Computed values

[DFT (r2SCAN)] monoclinic ordered Hf1.5Zr1.5O5Se (Pc, No. 7), (210)-oriented surface: γ_surf = 1.32 J/m^2
[DFT (r2SCAN)] TaVRh2 (P4/mmm): mean Bader basin volume V_Bader of Ta = 14.0 Å^3, mean Bader basin volume V_Bader of V = 9.5 Å^3, mean Bader basin volume V_Bader of Rh = 17.4 Å^3